With r2SCAN+rVV10, we obtain for HfAlOxNy glass (Hf:Al = 85:15, O:N = 87:13) (remark: a learned potential made the glass) a specific heat capacity in the harmonic approximation at 100 K of 0.118 J/(g K), a specific heat capacity in the harmonic approximation at 150 K of 0.175 J/(g K), a specific heat capacity in the harmonic approximation at 200 K of 0.221 J/(g K), a specific heat capacity in the harmonic approximation at 250 K of 0.256 J/(g K), a specific heat capacity in the harmonic approximation at 300 K of 0.282 J/(g K) and a specific heat capacity in the harmonic approximation at 400 K of 0.317 J/(g K). With DFT (r2SCAN), we obtain for monoclinic WPt4Cu (C2/m) an imaginary dielectric function ε2 (interband only) at 0.5 eV of 90, an imaginary dielectric function ε2 (interband only) at 0.75 eV of 61, an imaginary dielectric function ε2 (interband only) at 1 eV of 54, an imaginary dielectric function ε2 (interband only) at 1.25 eV of 42, an imaginary dielectric function ε2 (interband only) at 1.5 eV of 35 and an imaginary dielectric function ε2 (interband only) at 2 eV of 25. With hybrid DFT (HSE06), we obtain for monoclinic SbOF3 (P21/c) a computed minimum direct band gap of 4.16 eV, a computed Eg (with SOC) of 4.16 eV and a computed minimum vertical band gap in the presence of SOC of 4.16 eV. With r2SCAN+rVV10, we obtain for hcp Tl(0001) on hexagonal Ti5Si3(10-10) an ideal work of separation of 2.24 J m-2, a minimum atom–atom distance between film and substrate of 2.79 Å and a CPD of 0.0624 eV. With derived from AMSET without the carriers' screening of phonons (r2SCAN's bands fitted to HSE06's, with spin-orbit coupling), and from the phonons' Boltzmann equation (r2SCAN+rVV10), we obtain for tetragonal ordered Mg0.25Hg0.5Cd0.25Se (I-42m) a peak n-type ZT at 600 K with the lattice thermal conductivity scaled from 300 K of 0.41. With DFT (r2SCAN), we obtain for LiMgPdSn-type MnFeCoGa (+1.5% biaxial strain in the (001) plane) a calculated density of 8.303 g/cc, a ⟨dNN⟩ of 2.497 Å, a shortest center-to-vertex distance in the Mn coordination polyhedron of 2.497 Å, a maximum distance from Mn to its first-shell neighbors of 2.497 Å and a perpendicular strain ε⊥ along the (001) normal of -3.487 %. Calculations on BaCa2Cu (Cmcm) with DFT (r2SCAN) yield an unscreened Drude plasma energy of 2.49 eV, a smallest principal value of unscreened ħω_p of 2.06 eV, an energy of the lowest plasmon mode of 8.40 eV, a negative of the ratio of the real to the imaginary part of the permittivity at 633 nm of 1.0, a solar absorptance αs (opaque) of 35 % and a visible light transmittance of a 10 nm film of 51 %. Calculations on orthorhombic CaCTeO5 (Pbca) (at 300 K) with DFT (r2SCAN) yield a κ_lat (a axis) of 1.7 W/(m K), a κph ∥ b of 2.0 W/(m K) and a lattice thermal conductivity κl in the c direction of 1.5 W/(m K).